When unstrained BP (F-43m) is measured, the refractive index is 3.34 (at 458 nm, 298 K, Brewster angle). According to HSE06+BSE, c-BP (+2% uniaxial strain parallel to [110]) has an index of refraction at 589 nm (excitons included) of 3.230.

According to G0W0+BSE, Be2SbN3 (Cmc2_1) (with the lattice vectors of Be2PN3) has an index of refraction at 589 nm (excitons included) of 2.381.

According to G0W0+BSE, InCdGaF6 (P312) (+2.4% biaxial strain in the (0001) plane) has an index of refraction at 589 nm (excitons included) of 1.624.